Computed values

At the r²SCAN + SOC level, hole transport in Li2PO2N (space group No. 36) (remark: The holes are so heavy that they may hop rather than move in bands, which the calculation assumes) shows a Seebeck coefficient at 900 K (doping 1e+18 per cm³) of 911 μV/K, a Seebeck coefficient at 900 K (doping 1e+19 per cm³) of 712 μV/K, a Seebeck coefficient at 900 K (doping 1e+20 per cm³) of 514 μV/K and a Seebeck coefficient at 900 K (doping 1e+21 per cm³) of 315 μV/K. At the r²SCAN + SOC level, CB electrons in strontium metavanadate (space group No. 21) shows a Seebeck coefficient at 900 K (doping 1e+18 per cm³) of -789 μV/K, a Seebeck coefficient at 900 K (doping 1e+19 per cm³) of -590 μV/K, a Seebeck coefficient at 900 K (doping 1e+20 per cm³) of -392 μV/K and a Seebeck coefficient at 900 K (doping 1e+21 per cm³) of -191 μV/K. At the HSE06 + SOC level, hole transport in ZnY2O4 (space group No. 12) shows a Seebeck coefficient at 900 K (doping 1e+18 per cm³) of 754 μV/K, a Seebeck coefficient at 900 K (doping 1e+19 per cm³) of 556 μV/K, a Seebeck coefficient at 900 K (doping 1e+20 per cm³) of 359 μV/K and a Seebeck coefficient at 900 K (doping 1e+21 per cm³) of 180 μV/K. At the r²SCAN + SOC level, hole transport in skutterudite iridium triantimonide (remark: The undoped crystal's own electrons and holes change the coefficient by 10 μV/K or more up to 10¹⁸ per cm³ at 600 K and up to 10¹⁸ at 900 K, and the second set's often at heavier doping and lower temperature too. Those values hang on the gap, and on giving electrons and holes the same relaxation time. HSE06 gives these bands a gap of 0.70 eV) shows a Seebeck coefficient at 900 K (doping 1e+18 per cm³) of 174 μV/K, a Seebeck coefficient at 900 K (doping 1e+19 per cm³) of 166 μV/K and a Seebeck coefficient at 900 K (doping 1e+20 per cm³) of 85 μV/K. According to r²SCAN + SOC, CB electrons in CdSeO4·H2O (space group No. 14) has a Seebeck coefficient at 900 K (doping 1e+18 per cm³) of -531 μV/K, a Seebeck coefficient at 900 K (doping 1e+19 per cm³) of -334 μV/K and a Seebeck coefficient at 900 K (doping 1e+20 per cm³) of -153 μV/K. At the HSE06 + SOC level, holes in Zr2Pt2AlSb (space group I-42d) shows a Seebeck coefficient at 900 K (doping 1e+18 per cm³) of 716 μV/K, a Seebeck coefficient at 900 K (doping 1e+19 per cm³) of 545 μV/K, a Seebeck coefficient at 900 K (doping 1e+20 per cm³) of 348 μV/K and a Seebeck coefficient at 900 K (doping 1e+21 per cm³) of 161 μV/K. At the r²SCAN + SOC level, hole transport in ZrCu2Te2Se (space group No. 12) (remark: The undoped crystal's own electrons and holes change the coefficient by 10 μV/K or more up to 10¹⁸ per cm³ at 300 K, up to 10¹⁹ at 600 K and up to 10²⁰ at 900 K, and the second set's often at heavier doping and lower temperature too. Those values hang on the gap, and on giving electrons and holes the same relaxation time. r2SCAN usually makes a gap too narrow. HSE06 gives these bands a gap of 0.60 eV) shows a Seebeck coefficient at 900 K (doping 1e+18 per cm³) of 64 μV/K, a Seebeck coefficient at 900 K (doping 1e+19 per cm³) of 105 μV/K, a Seebeck coefficient at 900 K (doping 1e+20 per cm³) of 170 μV/K and a Seebeck coefficient at 900 K (doping 1e+21 per cm³) of 86 μV/K. At the r²SCAN + SOC level, CB electrons in Sn5O6 (space group No. 14) shows a Seebeck coefficient at 900 K (doping 1e+18 per cm³) of -659 μV/K, a Seebeck coefficient at 900 K (doping 1e+19 per cm³) of -461 μV/K, a Seebeck coefficient at 900 K (doping 1e+20 per cm³) of -267 μV/K and a Seebeck coefficient at 900 K (doping 1e+21 per cm³) of -100 μV/K. At the r²SCAN + SOC level, CB electrons in CdLi2SiO4 (space group No. 31) shows a Seebeck coefficient at 900 K (doping 1e+18 per cm³) of -530 μV/K, a Seebeck coefficient at 900 K (doping 1e+19 per cm³) of -334 μV/K and a Seebeck coefficient at 900 K (doping 1e+20 per cm³) of -153 μV/K. According to HSE06 + SOC, holes in Sn(PF6)F (space group P1) (remark: The holes are so heavy that they may hop rather than move in bands, which the calculation assumes) has a Seebeck coefficient at 900 K (doping 1e+18 per cm³) of 801 μV/K, a Seebeck coefficient at 900 K (doping 1e+19 per cm³) of 603 μV/K, a Seebeck coefficient at 900 K (doping 1e+20 per cm³) of 405 μV/K and a Seebeck coefficient at 900 K (doping 1e+21 per cm³) of 208 μV/K. According to r²SCAN + SOC, electrons in Ag4HfTe4 (space group I-42m) has a Seebeck coefficient at 900 K (doping 1e+18 per cm³) of -725 μV/K, a Seebeck coefficient at 900 K (doping 1e+19 per cm³) of -527 μV/K, a Seebeck coefficient at 900 K (doping 1e+20 per cm³) of -330 μV/K and a Seebeck coefficient at 900 K (doping 1e+21 per cm³) of -143 μV/K.